DFT results

[MS2] Li5PS (P4/mmm): calculated energy band gap = 1.83 eV
[r²SCAN+rVV10] hexagonal C(0001)/CsAu(110) stack (remark: this method failed a lab check: work of separation): ideal work of separation (W_sep) = 0.319 J/m^2
[HSE06] Sr2Au3Sn (R-3m): DOS within ~0.2 eV of E_F = 0.364 states/eV per atom
[r2SCAN] TaWC (P3m1): minimum W–C interatomic distance = 2.13 Å, minimum Ta–C interatomic distance = 2.17 Å
[r2SCAN] BaCaPd4In2 (P-6m2): ρλ product along the least favorable axis = 34.7 ×10⁻¹⁶ Ω m²
[PBEsol] Ta4ZnAlN2 (P-6m2): lowest optical phonon frequency at Γ (imaginary shown as negative) = 58.36 cm-1
[r²SCAN+SOC] SrMgAg (P4/nmm) (remark: doubtful: it includes the strain energy of another functional's geometry): E_form = -0.22 eV/atom
[r2SCAN] La4ZnAl3 (P4/mmm): avg. Im ε_inter for λ from 800 to 2500 nm = 34
[r2SCAN] maleevite (BaSi2B2O8): E_form = -3.00 eV/atom
[r2SCAN] NbMoAs2 (P21/m), (210) face: surface formation energy = 1.42 J/m^2
[PBE+U] Co2PbF10 (C2): magnetic moment = 0.00 μ_B/atom
[r²SCAN with HSE06 band edges] film of VN on Ge(100) (remark: this method failed its lab check): n-type barrier height = 0.83 eV, p-type barrier height = -0.18 eV
[r²SCAN+rVV10 with HSE06 band edges] Ta3N5(110) on top of BaO2(001): valence band offset of Ta3N5 with respect to BaO2 = 0.56 eV, conduction band offset of Ta3N5 with respect to BaO2 = -1.06 eV
[r²SCAN+U] pyrophanite (manganese metatitanate) (R-3), (0001) face: surface formation energy = 0.92 J/m^2
[optB88-vdW] WTiS2Se2 (P-6m2), +2.4% biaxial strain in the (0001) plane, other dimensions held: calculated energy band gap = 0.00 eV
[r2SCAN] beta-gallium sesquioxide (C2/m), H_i–O_i pair: E_bind (positive means attraction) for H_i^{•} + O_i^{•} -> (H_i-O_i)^{••} = -0.25 eV, E_bind (positive means attraction) for H_i^{•} + O_i^{×} -> (H_i-O_i)^{•} = 0.30 eV, E_bind (positive means attraction) for H_i^{•} + O_i′′ -> (H_i-O_i)′ = 1.72 eV
[rev-vdW-DF2] SnPS3 (R-3), two-dimensional structure, 3 layers: orientationally averaged effective hole mass (harmonic average) = 0.564 m0
[r²SCAN and PBEsol+U] Y6MnSi2S14 (P3): longitudinal piezoelectric e constant maximised over direction = 1.90 C/m2, maximum d_33 over all directions = 48.9 pC/N, largest piezoelectric shear constant d = 53.9 pC/N, absolute hydrostatic piezoelectric constant d_h = 9.4 pC/N, maximum g_33 over all directions = 165 mV m/N, maximum thickness-mode electromechanical coupling coefficient k_t² = 18.4 %
[r²SCAN+rVV10 shifted to the HSE06 gap] barium trifluoromethanesulfonate (BaC2S2O6F6) (C2/c): zero-frequency electronic refractive index = 1.54, ion-clamped dielectric constant = 2.37, n(589 nm) = 1.55, long-wavelength Δn = 0.046, refractive-index anisotropy at 589 nm = 0.047, V-number = 81
[r2SCAN] Sr2Ni2Ag (Immm): mean Bader basin volume V_Bader of Sr = 19.8 Å^3, mean Bader basin volume V_Bader of Ni = 21.9 Å^3, mean Bader basin volume V_Bader of Ag = 27.1 Å^3
[G0W0 from r²SCAN] B19 MoRh: τ_e at 2 eV (G₀W₀) = 8.6 fs, λ_IMFP of electrons at an energy of 2 eV (G0W0) = 3.4 nm, λ_IMFP of electrons at an energy of 5 eV (G0W0) = 1.7 nm, G0W0 hole lifetime at 2 eV = 6.6 fs, inelastic mean free path (IMFP) of 2 eV holes from G₀W₀ = 2.0 nm
[r²SCAN with HSE06 band edges] AgCuGeSe3 (Cc), N_Se center, site 4a at 0.37 0.07 0.63, in the growth that favours it most: defect formation energy with E_F halfway between the VBM and CBM = 2.52 eV
[r²SCAN+rVV10] Ca3La5Se8 (R-3m): ρλ product along the least favorable axis = 28.9 ×10⁻¹⁶ Ω m²
[r²SCAN+SOC] MnNiRh4Ga2 (P4/mmm): Ni orbital magnetic moment (spin quantization axis along c) = 0.083 μB, μ_orb of Ni (spins ∥ a) = 0.085 μB